Calculated properties

Within HSE06 hybrid DFT, MoCuO4-III (remark: without scattering by spins) is found to have a lattice thermal conductivity along the a axis at room temperature from the Boltzmann transport equation with HSE06 of 5.25 W m⁻¹ K⁻¹, a κ_L along b at room temperature (BTE, HSE06) of 6.35 W m⁻¹ K⁻¹, a lattice thermal conductivity along the c axis at room temperature (BTE, HSE06) of 4.08 W m⁻¹ K⁻¹, a κ_L,avg (300 K, isotopically pure, BTE, HSE06) of 5.70 W m⁻¹ K⁻¹ and a lattice thermal conductivity (LTC) along the highest-LTC direction, HSE06-BTE, 300 K of 8.32 W m⁻¹ K⁻¹.
NbAu2(10-10) on Al2TiO5(010) was studied in r2SCAN+rVV10 (remark: this method failed a lab check: work of separation), where its work per unit area to separate the interface into two free surfaces equals 2.01 J/m2.
C6H12Te2 (P-1) was studied in HSE06+D3, where its m_e* equals 1.80 m₀.
KCr3S3 (P63/m) was studied in r2SCAN meta-GGA, where its m_h* along c equals 2.7 m₀.
Pd2GeSb (Pmc21) was studied in r2SCAN meta-GGA, where its width of the hyperbolic frequency range equals 0.00 eV and its average imaginary part of the interband relative permittivity (800–2500 nm) equals 34.
Within PET-OMat-S (machine-learned potential), Co5Si (P4/mmm) is found to have a stiffness matrix element C44 of 146.1 GPa, a Poisson's ratio ν_H in the Hill approximation of 0.301, a polycrystalline longitudinal elastic wave velocity v_l of 6.222 km/s, a transverse elastic wave velocity in the polycrystal of 3.317 km/s and a Debye temperature from elastic wave velocities of 498.8 K.
Al2InSc2 (P4/mbm) was studied in r2SCAN meta-GGA, where its free-carrier plasma energy without interband screening equals 2.94 eV, its unscreened plasma energy (minimum over polarisation directions) equals 2.53 eV, its energy of the lowest plasmon mode equals 14.03 eV, its absorptance averaged over the solar spectrum in the opaque limit equals 42 %, its VLT (10 nm film) equals 22 % and its width of the hyperbolic frequency range equals 0.00 eV.
Within DFT (PBEsol), Mg3CoO4 (Cmmm) (remark: without LO-TO splitting) is found to have a highest phonon wavenumber at q = 0 (without LO–TO splitting) of 559 cm^-1.
Within r2SCAN+rVV10, Ti3InN(100) on TiC(100) is found to have a work per unit area to separate the interface into two free surfaces of 4.70 J/m2, a shortest interatomic distance across the interface of 2.04 angstrom and a contact potential across the interface of -0.840 eV.
Conduction-band electrons in HfCa6S8 (Fm-3m) was studied in HSE06 + spin-orbit coupling, where its thermopower at 600 K for a doping level of 1e+18 cm⁻³ equals -621 μV K⁻¹, its thermopower at 600 K for a doping level of 1e+19 cm⁻³ equals -424 μV K⁻¹, its thermopower at 600 K for a doping level of 1e+20 cm⁻³ equals -234 μV K⁻¹ and its thermopower at 600 K for a doping level of 1e+21 cm⁻³ equals -85 μV K⁻¹.
Within r2SCAN meta-GGA, ZnAuF3 (P-1) is found to have an E_f of -1.8 eV atom⁻¹.
An indium atom occupying an aluminum lattice site in AlBP2 (Pmn2_1) (1-in-8 replacement) was studied in PET-OMat-S (machine-learned potential), where its ΔE_sub equals 1.3 eV.
Within r2SCAN meta-GGA, the (160) facet of Al2In4AgLi5Te12 (C2) is found to have a specific surface energy of 0.4 J/m2.
Within rev-vdW-DF2, NbTe5 (Cmcm) is found to have a magnetic moment per atom of 0.0 μ_B/atom.
Within r2SCAN meta-GGA, InCuRbF6 (P312) is found to have a volumetric mass density of 3.970 g/cm3, a mean nearest-neighbor separation of 2.124 angstrom, a lattice constant a of 5.503 angstrom, a length of lattice vector c of 6.026 angstrom and a mean distance between the indium site and the 6 closest atoms of 2.092 angstrom.
PdAsS (Pbcn) was studied in r2SCAN+rVV10 shifted to the HSE06 gap, where its calculated offset of the absorption onset above the band gap equals 0.28 eV, its direct absorption edge (α = 10 μm⁻¹) equals 2.08 eV, its α_dir(589 nm) equals 10 per μm and its ideal PCE at 0.5 μm absorber thickness (direct transitions only) equals 23.7 %.
The (100) facet of AgSbSe (P2_1/c) was studied in r2SCAN+rVV10, where its specific surface energy equals 0.3 J/m2.
ZnNbHf2 (P4/mmm) was studied in r2SCAN meta-GGA, where its bare plasma frequency ω_pl equals 4.19 eV, its v_F,rms equals 4.49 ×10⁵ m/s, its ρ_0 × λ equals 13.8 ×10⁻¹⁶ Ω m², its ħω_p,min equals 3.86 eV, its largest intraband plasma frequency equals 4.77 eV and its ρ × λ (best axis) equals 10.6 ×10⁻¹⁶ Ω m².
In2ZrNb2S6 (R32) was studied in r2SCAN+rVV10, where its calculated E_gap equals 0.0 eV.
Within r2SCAN+rVV10, TaS3(10-2) on ScF3(110) is found to have a shortest interatomic distance across the interface of 2.24 angstrom and an interfacial dipole energy of -1.08 eV.
Within r2SCAN+rVV10 with HSE06 band edges, a potassium atom occupying a barium lattice site in BiMgBa2Sb (Cmc2_1) (Wyckoff 4a (0, 0.2, 0.32), at the chemical potential limit that most favors the defect) is found to have an E_f(q = 0, E_F = E_VBM) of 1.07 eV and an E_f(q = -1, E_F = E_VBM) of 1.09 eV.
In5As4Sb (R3m) (on the lattice of In5P4Sb) was studied in MACE-MPA-0 (machine-learned potential), where its softest optical mode frequency at q = 0 (negative if unstable) equals 21.74 cm^-1.
Within r2SCAN+U, Na2ZnMnO4 (P2/m) is found to have a m_e* of 1.90 m₀.
Within r2SCAN meta-GGA, AlGaBa (C2) is found to have a magnitude of e²qQ/h at the Al site of 8.34 MHz and a highest zero-field quadrupole resonance frequency of the Al nuclei of 2.50 MHz.
MoZrGaO6 (P4_2nm) was studied in r2SCAN+U, where its m_e* equals 8.80 m₀.
ScNH3Br3 (P-1) was studied in r2SCAN+rVV10, where its calculated E_gap equals 3.4 eV.
Ba3Ca3Ag4 (Amm2) was studied in r2SCAN meta-GGA, where its C11 equals 32.9 GPa, its C12 equals 21.3 GPa, its C13 equals 22.6 GPa, its C22 equals 40.6 GPa, its C23 equals 13.9 GPa and its C33 equals 32.3 GPa.
Ga2CoSm (Cmmm) was studied in r2SCAN meta-GGA, where its EFG V_zz (Co) equals -5.54 ×10²¹ V/m², its Co-site field-gradient asymmetry parameter equals 0.32, its magnitude of e²qQ/h at the Co site equals 56.3 MHz and its highest zero-field quadrupole resonance frequency of the Co nuclei equals 11.9 MHz.
Within DD-RSH-CAM, Sb vacancy in CdInSbTe (R3m) (remark: further charges may be stable) is found to have an E(3+/+) - E_VBM of 0.29 eV, an E_CBM - E(3+/+) of 0.69 eV, an E(+/-) - E_VBM of 0.64 eV and an E_CBM - E(+/-) of 0.34 eV.
InZnRbO3 (P2_1/m) was studied in r2SCAN shifted to the HSE06 gap, where its direct absorption edge (α = 1 μm⁻¹) equals 2.98 eV, its calculated offset of the absorption onset above the band gap equals 0.11 eV, its direct absorption edge (α = 10 μm⁻¹) equals 4.24 eV, its α_dir(589 nm) equals 0.00 per μm and its ideal PCE at 0.5 μm absorber thickness (direct transitions only) equals 4.5 %.
Within r2SCAN meta-GGA, Y4O4S3 (Amm2) (at T = 300 K) is found to have a κ_L,a of 7.7 W m⁻¹ K⁻¹, a b-direction phonon thermal conductivity k_ph of 9.5 W m⁻¹ K⁻¹ and a lattice part of the thermal conductivity along c of 3.8 W m⁻¹ K⁻¹.
The (101) facet of Pt4Rh (I4/m) (top layer a half-occupied layer of Rh, then Pt) was studied in r2SCAN meta-GGA, where its tensile surface stress τ averaged over in-plane directions equals 2.7 N/m.